Pd3Ag2Ga [#65] by DFT (r2SCAN) → formation energy -0.34 eV per atom
VWRhNi [#47] by DFT (LDA) → formation energy -0.20 eV per atom
Be2ZnSe3 [#9] by hybrid DFT (HSE06) → formation energy -0.90 eV per atom
Pb6CdSTe6 [#160] by MACE-MPA-0 (machine-learned potential) → formation energy -0.42 eV per atom
copper pyroarsenate [#12] by r²SCAN+U → formation energy -1.16 eV per atom
TaVS2Se2 [#160] by rev-vdW-DF2 → formation energy -0.93 eV per atom
In2GaAlSb4 [#8] by DFT (LDA) → formation energy -0.10 eV per atom
Mg2Pd2Au [#12] by DFT (r2SCAN) → formation energy -0.56 eV per atom
SnPTe3 [#2] by PET-OMAD-S (machine-learned potential) → formation energy -0.01 eV per atom
TiMnCoGe [#216] by DFT (PBEsol) → formation energy -0.50 eV per atom
LaMnGe2 [#63] by DFT (r2SCAN) → formation energy -0.68 eV per atom
Ir2FeGa [#139] by DFT (r2SCAN) → formation energy -0.35 eV per atom
Na2Li2SrP2 [R-3m] by rSCAN (remark: doubtful: it includes the strain energy of another functional's geometry) → formation energy -0.82 eV per atom
Ba2PbNpO6 [C2/m] by DFT (r2SCAN) → formation energy -2.83 eV per atom
BaZn2AlSi [#107] by DFT (r2SCAN) → formation energy -0.30 eV per atom
Nb3AlN [#63] by DFT (r2SCAN) → formation energy -0.76 eV per atom
Ba2MgBi2 [#72] by r²SCAN+rVV10 → formation energy -1.02 eV per atom
Hf12TiAl3 [#123] by DFT (r2SCAN) → formation energy -0.16 eV per atom
YRuSi [Pnma] by DFT (r2SCAN) → formation energy -0.87 eV per atom
RbYCo2Cl8 [#12] by r²SCAN+U+rVV10 → formation energy -1.72 eV per atom
Pd3Cd [P63/mmc] by DFT (r2SCAN) → formation energy -0.28 eV per atom
TiNi7 [#187] by DFT (PBEsol) → formation energy -0.20 eV per atom
TlAg2CrF8 [#10] by r²SCAN+U → formation energy -2.06 eV per atom
Ca3Mg2Ag6 [Im-3m] by DFT (r2SCAN) → formation energy -0.23 eV per atom